Within r²SCANh, orthorhombic CaY₂H₄O₂ (Imm2, orthorhombic) is found to have a unit cell volume (Z = 2) of 229.9 Å³.
Within MEAM (force field), rhombohedral Co₃Cu₅ (R3̄m, rhombohedral) is found to have a cell volume (hexagonal axes, Z = 3) of 279.4 Å³.
Within r2SCAN, orthorhombic Mo₅Si₂As (Fmmm, orthorhombic) is found to have a unit-cell volume of 925.4 Å³ and a number of formula units Z of 8.
trigonal MoReS₄ (P3̄m1, trigonal) was studied in rev-vdW-DF2, where its conventional cell volume equals 211.9 Å³ and its number of atoms in the cell equals 12.
Within PBEsol, GaY3N4 (P-43m) is found to have a unit cell volume of 128.7 Å³, a number of formula units Z of 1 and a volume per atom of 16.08 Å³.
tetragonal BaPt₂As (I4̄2d, tetragonal) was studied in PET-OMat-S (machine-learned potential), where its cell volume V equals 457.4 Å³, its number of formula units Z equals 4 and its volume per atom equals 28.58 Å³.
Within PET-OMat-S (machine-learned potential), rhombohedral ordered InP₀.₈Sb₀.₂ (R3m, rhombohedral) is found to have a conventional cell volume (hexagonal axes, 30 atoms) of 848.4 Å³.
KCu2TaS4 (Ama2) was studied in r2SCAN, where its unit cell volume equals 758.1 Å³ and its number of formula units Z equals 4.